Computed values

SOGGA11 gives Sn3GeC4 [#38] a unit cell volume of 249.4 Å³ and a number of formula units Z of 2.
PBE predicts that BiSbO4 [#88] has a unit cell volume of 337.8 Å³ and a number of atoms in the cell of 24.